First-principles data

Task: estimate the GGA-PBEsol result for the (100) surface of Ba2MgP2 [Cmc21] (4.4 Å film).
Answer: E_vac − E_CBM 1.3 eV

Task: estimate the r2SCAN+U result for CoCr2Ti3(PO4)6 [P1, No. 1].
Answer: mean net atomic charge of Co from Bader analysis 1.53 e, mean net atomic charge of Cr from Bader analysis 1.60 e, mean net atomic charge of Ti from Bader analysis 2.48 e, mean net atomic charge of P from Bader analysis 3.90 e and mean net atomic charge of O from Bader analysis -1.48 e

Q: What does r²SCAN give for YPd2Au4 [I4/mmm, No. 139]?
A: The D(EF) with spin-orbit interaction is 0.48 per eV per atom.

Q: What does r²SCAN give for Y8CN3S3 [R-3m]?
A: The C11 is 216 GPa, the C12 is 64.2 GPa, the C13 is 64.2 GPa, the C33 is 192 GPa, the C44 is 79.5 GPa and the C14 is -10.1 GPa.